Computed values

Within r²SCAN, CaZn2Ga6 [P4/mmm, #123] is found to have a Ca 3d projected DOS at the Fermi level (states/eV per Ca atom) of 0.47, a Zn 3d projected DOS at the Fermi level (states/eV per Zn atom) of 0.011, a Ga 4s projected DOS at the Fermi level (states/eV per Ga atom) of 0.13 and a Ga 4p projected DOS at the Fermi level (states/eV per Ga atom) of 0.34. Within r2SCAN+rVV10, Pd5SbSe2 [I4/mmm, #139] is found to have a Pd 4d projected DOS at the Fermi level (states/eV per Pd atom) of 0.44, a Sb 5s projected DOS at the Fermi level (states/eV per Sb atom) of 0.049, a Sb 5p projected DOS at the Fermi level (states/eV per Sb atom) of 0.46 and a Se 4p projected DOS at the Fermi level (states/eV per Se atom) of 0.71. KAuSn3 [I4mm, #107] was studied in r²SCAN, where its Au 5d projected DOS at the Fermi level (states/eV per Au atom) equals 0.10, its Sn 5s projected DOS at the Fermi level (states/eV per Sn atom) equals 0.055 and its Sn 5p projected DOS at the Fermi level (states/eV per Sn atom) equals 0.52. Within r²SCAN, Zr3NiGe2 [Pnma, #62] is found to have a Zr 4d projected DOS at the Fermi level (states/eV per Zr atom) of 0.77, a Ni 3d projected DOS at the Fermi level (states/eV per Ni atom) of 0.60, a Ge 4s projected DOS at the Fermi level (states/eV per Ge atom) of 0.007 and a Ge 4p projected DOS at the Fermi level (states/eV per Ge atom) of 0.12. LaCu2Au4 [I4/mmm, #139] was studied in r²SCAN, where its La 5d projected DOS at the Fermi level (states/eV per La atom) equals 1.19, its La 4f projected DOS at the Fermi level (states/eV per La atom) equals 0.14, its Cu 3d projected DOS at the Fermi level (states/eV per Cu atom) equals 0.21 and its Au 5d projected DOS at the Fermi level (states/eV per Au atom) equals 0.077. Y2SnGe2 [Cmmm] was studied in r²SCAN, where its Y 4d projected DOS at the Fermi level (states/eV per Y atom) equals 0.54, its Sn 5s projected DOS at the Fermi level (states/eV per Sn atom) equals 0.081, its Sn 5p projected DOS at the Fermi level (states/eV per Sn atom) equals 0.52, its Ge 4s projected DOS at the Fermi level (states/eV per Ge atom) equals 0.042 and its Ge 4p projected DOS at the Fermi level (states/eV per Ge atom) equals 0.21. Ni4Pd5Cu [P4/mmm, #123] was studied in r²SCAN, where its Ni 3d projected DOS at the Fermi level (states/eV per Ni atom) equals 1.66, its Pd 4d projected DOS at the Fermi level (states/eV per Pd atom) equals 0.66 and its Cu 3d projected DOS at the Fermi level (states/eV per Cu atom) equals 0.21. Cu6OF11 [P1, #1] was studied in r²SCAN, where its Cu 3d projected DOS at the Fermi level (states/eV per Cu atom) equals 0.12, its O 2p projected DOS at the Fermi level (states/eV per O atom) equals 0.11 and its F 2p projected DOS at the Fermi level (states/eV per F atom) equals 0.020. NbAu2Zn [P4/mmm, #123] was studied in r²SCAN, where its Nb 4d projected DOS at the Fermi level (states/eV per Nb atom) equals 1.50, its Au 5d projected DOS at the Fermi level (states/eV per Au atom) equals 0.16 and its Zn 3d projected DOS at the Fermi level (states/eV per Zn atom) equals 0.007. Within r²SCAN, AgPdTe [F-43m] is found to have an Ag 4d projected DOS at the Fermi level (states/eV per Ag atom) of 0.11, a Pd 4d projected DOS at the Fermi level (states/eV per Pd atom) of 0.44, a Te 5s projected DOS at the Fermi level (states/eV per Te atom) of 0.012 and a Te 5p projected DOS at the Fermi level (states/eV per Te atom) of 0.75. Within r²SCAN, La2Ag4Ga3Al [P-4m2, #115] is found to have a La 5d projected DOS at the Fermi level (states/eV per La atom) of 1.13, a La 4f projected DOS at the Fermi level (states/eV per La atom) of 0.10, an Ag 4d projected DOS at the Fermi level (states/eV per Ag atom) of 0.095, a Ga 4s projected DOS at the Fermi level (states/eV per Ga atom) of 0.038, a Ga 4p projected DOS at the Fermi level (states/eV per Ga atom) of 0.71 and an Al 3p projected DOS at the Fermi level (states/eV per Al atom) of 0.46. Within r²SCAN, Zr5Si2P2 [Cmce] is found to have a Zr 4d projected DOS at the Fermi level (states/eV per Zr atom) of 0.44, a Si 3p projected DOS at the Fermi level (states/eV per Si atom) of 0.058 and a P 3p projected DOS at the Fermi level (states/eV per P atom) of 0.057. Ni5Pd5Pt2 [C2/m, #12] was studied in r²SCAN, where its Ni 3d projected DOS at the Fermi level (states/eV per Ni atom) equals 1.42, its Pd 4d projected DOS at the Fermi level (states/eV per Pd atom) equals 0.61 and its Pt 5d projected DOS at the Fermi level (states/eV per Pt atom) equals 0.59. Ca2La3Sn4 [P21/c, #14] was studied in r²SCAN, where its Ca 3d projected DOS at the Fermi level (states/eV per Ca atom) equals 0.25, its La 5d projected DOS at the Fermi level (states/eV per La atom) equals 0.85, its La 4f projected DOS at the Fermi level (states/eV per La atom) equals 0.065, its Sn 5s projected DOS at the Fermi level (states/eV per Sn atom) equals 0.020 and its Sn 5p projected DOS at the Fermi level (states/eV per Sn atom) equals 0.26. Sr2NiZn2As3 [P63/mmc, #194] was studied in r²SCAN, where its Sr 4d projected DOS at the Fermi level (states/eV per Sr atom) equals 0.13, its Ni 3d projected DOS at the Fermi level (states/eV per Ni atom) equals 1.42, its Zn 3d projected DOS at the Fermi level (states/eV per Zn atom) equals 0.003, its As 4s projected DOS at the Fermi level (states/eV per As atom) equals 0.006 and its As 4p projected DOS at the Fermi level (states/eV per As atom) equals 0.23. LiCeSi2 [Pnma] was studied in r²SCAN, where its Ce 5d projected DOS at the Fermi level (states/eV per Ce atom) equals 0.56, its Ce 4f projected DOS at the Fermi level (states/eV per Ce atom) equals 0.68 and its Si 3p projected DOS at the Fermi level (states/eV per Si atom) equals 0.16. Y3Au4Si4 [Immm, #71] was studied in r²SCAN, where its Y 4d projected DOS at the Fermi level (states/eV per Y atom) equals 0.34, its Au 5d projected DOS at the Fermi level (states/eV per Au atom) equals 0.067 and its Si 3p projected DOS at the Fermi level (states/eV per Si atom) equals 0.14. MgRhSi3 [Imm2, #44] was studied in r²SCAN, where its Rh 4d projected DOS at the Fermi level (states/eV per Rh atom) equals 0.26 and its Si 3p projected DOS at the Fermi level (states/eV per Si atom) equals 0.18. Within r²SCAN, Ni2Pt4Cu3 [C2/m, #12] is found to have a Ni 3d projected DOS at the Fermi level (states/eV per Ni atom) of 0.96, a Pt 5d projected DOS at the Fermi level (states/eV per Pt atom) of 0.57 and a Cu 3d projected DOS at the Fermi level (states/eV per Cu atom) of 0.20. La8GaBi5 [I-4] was studied in r2SCAN+rVV10, where its La 5d projected DOS at the Fermi level (states/eV per La atom) equals 1.00, its La 4f projected DOS at the Fermi level (states/eV per La atom) equals 0.095, its Ga 4s projected DOS at the Fermi level (states/eV per Ga atom) equals 0.008, its Ga 4p projected DOS at the Fermi level (states/eV per Ga atom) equals 0.23, its Bi 6s projected DOS at the Fermi level (states/eV per Bi atom) equals 0.008 and its Bi 6p projected DOS at the Fermi level (states/eV per Bi atom) equals 0.12. ZrMo3Fe8 [P3m1] was studied in r²SCAN, where its Zr 4d projected DOS at the Fermi level (states/eV per Zr atom) equals 0.49, its Mo 4d projected DOS at the Fermi level (states/eV per Mo atom) equals 0.85 and its Fe 3d projected DOS at the Fermi level (states/eV per Fe atom) equals 0.46. Zr2CoRu [Fm-3m, #225] was studied in r²SCAN, where its Zr 4d projected DOS at the Fermi level (states/eV per Zr atom) equals 0.46, its Co 3d projected DOS at the Fermi level (states/eV per Co atom) equals 0.18 and its Ru 4d projected DOS at the Fermi level (states/eV per Ru atom) equals 0.18. Hf4Co2In4Sn [P2/m] was studied in r²SCAN, where its Hf 5d projected DOS at the Fermi level (states/eV per Hf atom) equals 0.54, its Co 3d projected DOS at the Fermi level (states/eV per Co atom) equals 0.37, its In 5s projected DOS at the Fermi level (states/eV per In atom) equals 0.033, its In 5p projected DOS at the Fermi level (states/eV per In atom) equals 0.16, its Sn 5s projected DOS at the Fermi level (states/eV per Sn atom) equals 0.041 and its Sn 5p projected DOS at the Fermi level (states/eV per Sn atom) equals 0.17. Within r2SCAN+rVV10, SrZnSb2 [Pnma, #62] is found to have a Sr 4d projected DOS at the Fermi level (states/eV per Sr atom) of 0.068, a Zn 3d projected DOS at the Fermi level (states/eV per Zn atom) of 0.001, a Sb 5s projected DOS at the Fermi level (states/eV per Sb atom) of 0.001 and a Sb 5p projected DOS at the Fermi level (states/eV per Sb atom) of 0.048. Within r²SCAN, Ba6Au2As [Pnnm, #58] is found to have a Ba 5d projected DOS at the Fermi level (states/eV per Ba atom) of 0.80, an Au 5d projected DOS at the Fermi level (states/eV per Au atom) of 0.020, an As 4s projected DOS at the Fermi level (states/eV per As atom) of 0.018 and an As 4p projected DOS at the Fermi level (states/eV per As atom) of 0.33. YSc2In3 [P4/mmm, #123] was studied in r²SCAN, where its Y 4d projected DOS at the Fermi level (states/eV per Y atom) equals 0.35, its Sc 3d projected DOS at the Fermi level (states/eV per Sc atom) equals 0.63, its In 5s projected DOS at the Fermi level (states/eV per In atom) equals 0.056 and its In 5p projected DOS at the Fermi level (states/eV per In atom) equals 0.15. Mg2IrGe2 [P4/mbm, #127] was studied in r²SCAN, where its Ir 5d projected DOS at the Fermi level (states/eV per Ir atom) equals 0.28, its Ge 4s projected DOS at the Fermi level (states/eV per Ge atom) equals 0.004 and its Ge 4p projected DOS at the Fermi level (states/eV per Ge atom) equals 0.16. Within r²SCAN, Sc10Sn4N3 [I4/mmm, #139] is found to have a Sc 3d projected DOS at the Fermi level (states/eV per Sc atom) of 0.91, a Sn 5s projected DOS at the Fermi level (states/eV per Sn atom) of 0.005, a Sn 5p projected DOS at the Fermi level (states/eV per Sn atom) of 0.091 and a N 2p projected DOS at the Fermi level (states/eV per N atom) of 0.038. V4AgGaC2 [P-6m2, #187] was studied in r²SCAN, where its V 3d projected DOS at the Fermi level (states/eV per V atom) equals 0.90, its Ag 4d projected DOS at the Fermi level (states/eV per Ag atom) equals 0.077, its Ga 4s projected DOS at the Fermi level (states/eV per Ga atom) equals 0.004, its Ga 4p projected DOS at the Fermi level (states/eV per Ga atom) equals 0.085 and its C 2p projected DOS at the Fermi level (states/eV per C atom) equals 0.035. Within r²SCAN, InCrSe2 [R3m, #160] is found to have an In 5s projected DOS at the Fermi level (states/eV per In atom) of 0.040, an In 5p projected DOS at the Fermi level (states/eV per In atom) of 0.18, a Cr 3d projected DOS at the Fermi level (states/eV per Cr atom) of 0.15 and a Se 4p projected DOS at the Fermi level (states/eV per Se atom) of 0.090. Within r2SCAN+U, calcium ferrate(IV) [P21/c, #14] is found to have a Ca 3d projected DOS at the Fermi level (states/eV per Ca atom) of 0.002, a Fe 3d projected DOS at the Fermi level (states/eV per Fe atom) of 0.062 and an O 2p projected DOS at the Fermi level (states/eV per O atom) of 0.072. Within r²SCAN, Ti3CrB4 [Pm] is found to have a Ti 3d projected DOS at the Fermi level (states/eV per Ti atom) of 0.59, a Cr 3d projected DOS at the Fermi level (states/eV per Cr atom) of 0.88 and a B 2p projected DOS at the Fermi level (states/eV per B atom) of 0.063.